Computed values

BaZnGaAl₂ (No. 107) by r2SCAN → volume of the unit cell (10 atoms) 222.2 Å³
Ti₂Co₃Al (No. 65) by PBEsol → volume of the unit cell (12 atoms) 147.4 Å³
LaHgPO (No. 129) by SCAN+rVV10 → volume of the unit cell (8 atoms) 156.2 Å³
IrRu3 (Pm-3m) by AM05 → volume of the unit cell (4 atoms) 53.74 Å³, volume per atom 13.44 Å³